When tetragonal Hf3Sr4O10 (I4/mmm, #139) (at p = 5 GPa) is calculated with HSE, the theoretical band gap is 5.29 eV.
When MoSe (C2/m) is calculated with r2SCAN+rVV10, the energy of formation is -0.51 eV/atom. Measurements on Mo6Se6 (phase not stated) find a formation enthalpy of -478.4 kJ/mol (298 K, fluorine combustion calorimetry).
When tetragonal Cd4PbO5 (I4/m, #87) is calculated with HSE, the theoretical band gap is 1.49 eV.
When tetragonal RhMoZrHf (P4mm, #99) is calculated with r²SCAN, the reflectance (450 nm) is 50 %, the reflectance (550 nm) is 53 %, the reflectance (633 nm) is 57 % and the reflectance (650 nm) is 58 %.
When P-4m2 AlInAs2(001) [zincblende (100)] on Fm-3m NiO(100) is calculated with r2SCAN+rVV10, the work of separation is 1.00 J/m², the shortest distance across is 2.22 Å and the interface dipole is 0.342 eV.
We ran r²SCAN on tetragonal NiCaGeSi2 (I4mm, #107) and found that its absorption of a small sphere in water (400 to 700 nm) is 12 μm²/μm³ and its absorption of a small sphere in water (700 to 1350 nm) is 5.2 μm²/μm³.
When CsSrGaF6 (P312) is calculated with HSE, the theoretical band gap is 7.96 eV.
When Hf2Bi (C2/m) is calculated with r²SCAN, the mean interband ε2 from 800 to 2500 nm is 22.
When a crystalline Cu electrode on Al2O3, with 4.5 interfacial O atoms per nm² is calculated with r2SCAN with HSE06 band edges (remark: a learned potential made the glass; doubtful), the hole barrier is 2.436 eV.
When La6SiP2Se3 (C2/m) is calculated with r2SCAN+rVV10, the theoretical band gap is 0.00 eV.
We ran DFT-LDA on a neutral Al_{Y} center in tetragonal Al8NiY2 (P4/mmm, #123) (33-atom simulation cell) and found that its density of states within about 0.4 eV of the Fermi level is 0.348 states/eV per atom.
We ran HSE on Cl on O's site in Bi2O2(TeO3) (Aem2) (site 4c at 0.21 0.25 0.35) and found that its transition level above valence band (+1/-1) is 2.89 eV and its transition level below conduction band (+1/-1) is 0.25 eV.